Calculated properties

- Nb3As (Pm-3n): r²SCAN r2SCAN electron-phonon resistivity at 300 K in the lowest-resistivity direction, including any SOC correction 68.57 uOhm cm
- La₃PdGa₃Si₂ (P-62m), spin-orbit: if heavy: r²SCAN r2SCAN electron-phonon resistivity at 300 K in the lowest-resistivity direction, including any SOC correction 99.82 uOhm cm, resistivity anisotropy ρ_max/ρ_min (r2SCAN, with any spin-orbit correction) 1.75, electrical resistivity due to phonon scattering at 77 K in the Ziman approximation, using r2SCAN with any correction for spin-orbit interaction 27.00 uOhm cm, r2SCAN phonon-limited temperature coefficient of resistivity α at 300 K with any correction for spin-orbit coupling 0.351 % per K, Drude transport lifetime τtr at T = 300 K 5.6 fs, plasma energy ħω_p (r2SCAN) 2.49 eV